PET-MAD-S 1.6 (machine-learned potential) predicts that Ca2Au2AsBi (P3m1) has an isotropic shear modulus μ (Hill approximation) of 23.61 GPa, a VRH Young's modulus of 61.34 GPa, an elastic constant C11 of 122.2 GPa, an elastic constant C12 of 72.86 GPa, an elastic constant C13 of 29.52 GPa and an elastic constant C33 of 42.57 GPa.
DFT (r2SCAN) gives SrCaLa2Pt (P4/mmm) a reflectance at a wavelength of 450 nm of 45 %, a reflectance at a wavelength of 550 nm of 54 %, a reflectance at a wavelength of 633 nm of 60 % and a reflectance at a wavelength of 650 nm of 61 %.
DFT (r2SCAN) predicts that Ca4TaN4 (P-1) has a dE_g/dP of 16.1 meV/GPa, a theoretical volumetric deformation potential of the energy gap of -1.47 eV, a theoretical aV (lowest direct gap) of 1.35 eV, a d ln M/d ln V of -0.03 and a K of 91.1 GPa.
DFT (r2SCAN) gives CaMg2 (Fd-3m) an interband ε2 at 0.5 eV of 63, an interband ε2 at 0.75 eV of 53, an interband ε2 at 1 eV of 41, an interband ε2 at 1.25 eV of 23, an interband ε2 at 1.5 eV of 11 and an interband ε2 at 2 eV of 4.0.
DFT (r2SCAN) gives YPdSi3 (I4mm) an orbital-resolved DOS at EF for Y 4d (eV⁻¹ per Y atom) of 0.32, an orbital-resolved DOS at EF for Pd 4d (eV⁻¹ per Pd atom) of 0.13 and an orbital-resolved DOS at EF for Si 3p (eV⁻¹ per Si atom) of 0.23.
r2SCAN + SOC predicts that hole carriers in cubic barium calcium tungsten oxide has a thermoelectric power (TEP) at 900 K with doping of 1e+18 per cubic centimetre of 859 μV/K, a thermoelectric power (TEP) at 900 K with doping of 1e+19 per cubic centimetre of 660 μV/K, a thermoelectric power (TEP) at 900 K with doping of 1e+20 per cubic centimetre of 462 μV/K and a thermoelectric power (TEP) at 900 K with doping of 1e+21 per cubic centimetre of 263 μV/K.
r2SCAN + SOC gives HfNi9Al2 (P4/mmm) a mL(Hf) with spins along the c direction of -0.002 Bohr magnetons and a m_orb(Hf) for M ∥ a of -0.002 Bohr magnetons.
PET-MAD, harmonic, on a structure that the potential relaxed and DFT didn't gives YGa3O6 (P4_2/nmc) a minimum optical mode frequency at Γ from a machine-learning force field (MLFF, imaginary modes negative) of 43 1/cm, an ω_max(Γ) (MLIP, no LO-TO splitting) of 686 1/cm, a lowest cell-doubling zone-boundary phonon frequency (MLIP, imaginary modes shown as negative) of 51 1/cm, a most negative phonon frequency (MLIP, 0 if no imaginary modes) of 0 1/cm, a maximum phonon frequency (machine-learning potential) of 730 1/cm and a mean phonon frequency ⟨ω⟩ (MLIP) of 361 1/cm.